Calculated properties

InAu2Y2 in P4/mbm, (110) facet, a half layer of In termination above Y; DFT-r2SCAN; work function: 3.87 eV
NiTiSi2, film with its surfaces parallel to the (100) planes, about 11 Å thick (on the ordered crystal's own axes); DFT-r2SCAN; work function: 4.53 eV